Calculated properties

| formula | space group | case | theory | remark | mean high-frequency relative permittivity | n_avg (long-wavelength limit, mean over directions) |
|---|---|---|---|---|---|---|
| tetragonal NaCuC2 | P4/mmm | -1% biaxial strain parallel to (110) | DFT-PBEsol | doubtful | 5.011 | 2.239 |